First-principles data

C7 Th8 (space group Fm-3m, No. 225); DFT (r2SCAN); volume of the unit cell (Z = 4) 1223 Å³
Ga1 Ge2 Ni2 (space group Pmmn, No. 59); r2SCAN+rVV10; volume of the unit cell (Z = 2) 137.8 Å³